First-principles data

Calculations on GaNb3O9 [Pmc21] with DFT (r2SCAN) yield an electron density of states mass of 2.9 m_e, an effective density of conduction states at 300 K of 1.3e+20 per cm³, a distance to the next conduction band of 0.00 eV, a hole mass of 2.6 m_e, a hole density of states mass of 5.2 m_e and an effective density of valence states at 300 K of 3e+20 per cm³.
Calculations on TlAuH$_{2}$Cl$_{8}$ [P-1] with r²SCAN+rVV10 yield an electron density of states mass of 6.9 m_e, an effective density of conduction states at 300 K of 4.6e+20 per cm³, a distance to the next conduction band of 0.74 eV, a hole mass of 3.9 m_e, a hole density of states mass of 4.1 m_e and an effective density of valence states at 300 K of 2.1e+20 per cm³.
With DFT (r2SCAN), we obtain for CaCuW$_{2}$O$_{8}$ [P-1] an electron density of states mass of 8.0 m_e, an effective density of conduction states at 300 K of 5.7e+20 per cm³, a distance to the next conduction band of its spin of 1.96 eV, a hole mass of 2.2 m_e, a hole density of states mass of 3.9 m_e and an effective density of valence states at 300 K of 2e+20 per cm³.
Calculations on YNbPt$_{2}$Sn$_{2}$ [Pmn2$_{1}$] with DFT (r2SCAN) yield an electron density of states mass of 1.3 m_e, an effective density of conduction states at 300 K of 3.6e+19 per cm³, a distance to the next conduction band of 0.00 eV, a hole mass of 0.93 m_e, a hole density of states mass of 1.3 m_e and an effective density of valence states at 300 K of 3.7e+19 per cm³.
With r²SCAN+U, we obtain for MnAl$_{2}$TiO$_{6}$ [R3] an electron density of states mass of 21 m_e, an effective density of conduction states at 300 K of 2.4e+21 per cm³, a distance to the next conduction band of its spin of 0.00 eV, a hole mass of 7.9 m_e, a hole density of states mass of 17 m_e and an effective density of valence states at 300 K of 1.8e+21 per cm³.
With DFT (r2SCAN), we obtain for Ra2LuSbO6 [Fm-3m] an electron density of states mass of 0.33 m_e, an effective density of conduction states at 300 K of 4.9e+18 per cm³, a distance to the next conduction band of 1.89 eV, a hole mass of 2.9 m_e, a hole density of states mass of 13 m_e and an effective density of valence states at 300 K of 1.2e+21 per cm³.
Calculations on NaBiSi$_{2}$O$_{6}$ [C2/c] with DFT (r2SCAN) yield an electron density of states mass of 1.1 m_e, an effective density of conduction states at 300 K of 2.8e+19 per cm³, a distance to the next conduction band of 0.55 eV, a hole mass of 4.5 m_e, a hole density of states mass of 4.3 m_e and an effective density of valence states at 300 K of 2.2e+20 per cm³.
With r²SCAN+rVV10, we obtain for CsLi$_{2}$BiI$_{6}$ [R-3] an electron density of states mass of 4.2 m_e, an effective density of conduction states at 300 K of 2.2e+20 per cm³, a distance to the next conduction band of 0.01 eV, a hole mass of 2.3 m_e, a hole density of states mass of 7.9 m_e and an effective density of valence states at 300 K of 5.6e+20 per cm³.
With r²SCAN+rVV10, we obtain for C16H14N2O4 [P-1] an electron density of states mass of 2.9 m_e, an effective density of conduction states at 300 K of 1.3e+20 per cm³, a distance to the next conduction band of 0.24 eV, a hole mass of 5.7 m_e, a hole density of states mass of 6.1 m_e and an effective density of valence states at 300 K of 3.8e+20 per cm³.
Calculations on PbBiNpO6 [P42nm] with DFT (r2SCAN) yield an electron density of states mass of 40 m_e, an effective density of conduction states at 300 K of 6.2e+21 per cm³, a distance to the next conduction band of 0.00 eV, a hole mass of 1.4 m_e, a hole density of states mass of 1.4 m_e and an effective density of valence states at 300 K of 4.1e+19 per cm³.
With r²SCAN+rVV10, we obtain for Ba$_{2}$PI [R-3m] an electron density of states mass of 1.1 m_e, an effective density of conduction states at 300 K of 3e+19 per cm³, a distance to the next conduction band of 1.86 eV, a hole mass of 6.4 m_e, a hole density of states mass of 11 m_e and an effective density of valence states at 300 K of 9.2e+20 per cm³.
Calculations on K$_{3}$AgH$_{4}$ [Imm2] with DFT (r2SCAN) yield an electron density of states mass of 1.2 m_e, an effective density of conduction states at 300 K of 3.3e+19 per cm³, a distance to the next conduction band of 0.95 eV, a hole mass of 3.0 m_e, a hole density of states mass of 6.3 m_e and an effective density of valence states at 300 K of 4e+20 per cm³.
Calculations on Hg$_{3}$SiSe$_{2}$F$_{6}$ [P-3m1] with r²SCAN+rVV10 yield an electron density of states mass of 0.92 m_e, an effective density of conduction states at 300 K of 2.2e+19 per cm³, a distance to the next conduction band of 1.29 eV, a hole mass of 2.9 m_e, a hole density of states mass of 9.9 m_e and an effective density of valence states at 300 K of 7.8e+20 per cm³.
With r²SCAN+U, we obtain for Y$_{2}$W$_{2}$O$_{7}$ [C2/m] an electron density of states mass of 3.7 m_e, an effective density of conduction states at 300 K of 1.8e+20 per cm³, a distance to the next conduction band of its spin of 0.02 eV, a hole mass of 4.0 m_e, a hole density of states mass of 5.6 m_e and an effective density of valence states at 300 K of 3.3e+20 per cm³.
With r²SCAN+rVV10, we obtain for C$_{6}$H$_{16}$CaN$_{14}$O$_{10}$ [P-1] an electron density of states mass of 16 m_e, an effective density of conduction states at 300 K of 1.7e+21 per cm³, a distance to the next conduction band of 1.99 eV, a hole mass of 2.8 m_e, a hole density of states mass of 3.7 m_e and an effective density of valence states at 300 K of 1.8e+20 per cm³.
Calculations on CsTlCeCl$_{6}$ [P-31c] with r²SCAN+rVV10 yield an electron density of states mass of 38 m_e, an effective density of conduction states at 300 K of 5.8e+21 per cm³, a distance to the next conduction band of 0.00 eV, a hole mass of 27 m_e, a hole density of states mass of 22 m_e and an effective density of valence states at 300 K of 2.7e+21 per cm³.
With r²SCAN+rVV10, we obtain for La$_{4}$AsP$_{2}$N [Cmcm] an electron density of states mass of 0.48 m_e, an effective density of conduction states at 300 K of 8.2e+18 per cm³, a distance to the next conduction band of 0.03 eV, a hole mass of 0.45 m_e, a hole density of states mass of 0.57 m_e and an effective density of valence states at 300 K of 1.1e+19 per cm³.
Calculations on Rb$_{4}$Ag$_{2}$SbP [Amm2] with r²SCAN+rVV10 yield an electron density of states mass of 0.51 m_e, an effective density of conduction states at 300 K of 9e+18 per cm³, a distance to the next conduction band of 0.20 eV, a hole mass of 3.6 m_e, a hole density of states mass of 5.0 m_e and an effective density of valence states at 300 K of 2.8e+20 per cm³.
With r²SCAN+rVV10, we obtain for KIBr$_{4}$ [I4/mcm] an electron density of states mass of 1.8 m_e, an effective density of conduction states at 300 K of 6.3e+19 per cm³, a distance to the next conduction band of 0.00 eV, a hole mass of 8.5 m_e, a hole density of states mass of 17 m_e and an effective density of valence states at 300 K of 1.8e+21 per cm³.
With r²SCAN+rVV10, we obtain for Rb$_{2}$CeSnSe$_{4}$ [P2/m] an electron density of states mass of 23 m_e, an effective density of conduction states at 300 K of 2.7e+21 per cm³, a distance to the next conduction band of 0.00 eV, a hole mass of 1.2 m_e, a hole density of states mass of 2.2 m_e and an effective density of valence states at 300 K of 8.4e+19 per cm³.
With DFT (r2SCAN), we obtain for BaSr2H6 [Immm] an electron density of states mass of 1.1 m_e, an effective density of conduction states at 300 K of 2.9e+19 per cm³, a distance to the next conduction band of 0.84 eV, a hole mass of 0.42 m_e, a hole density of states mass of 0.41 m_e and an effective density of valence states at 300 K of 6.5e+18 per cm³.
Calculations on NaBaLaH$_{6}$ [P3] with DFT (r2SCAN) yield an electron density of states mass of 1.6 m_e, an effective density of conduction states at 300 K of 5.1e+19 per cm³, a distance to the next conduction band of 0.69 eV, a hole mass of 2.2 m_e, a hole density of states mass of 11 m_e and an effective density of valence states at 300 K of 8.9e+20 per cm³.
Calculations on FrCaAsO4 [P21/m] with DFT (r2SCAN) yield an electron density of states mass of 0.42 m_e, an effective density of conduction states at 300 K of 6.7e+18 per cm³, a distance to the next conduction band of 1.77 eV, a hole mass of 6.7 m_e, a hole density of states mass of 9.4 m_e and an effective density of valence states at 300 K of 7.2e+20 per cm³.
With DFT (r2SCAN), we obtain for SrPtWO$_{6}$ [P312] an electron density of states mass of 6.1 m_e, an effective density of conduction states at 300 K of 3.8e+20 per cm³, a distance to the next conduction band of 0.15 eV, a hole mass of 1.9 m_e, a hole density of states mass of 2.8 m_e and an effective density of valence states at 300 K of 1.2e+20 per cm³.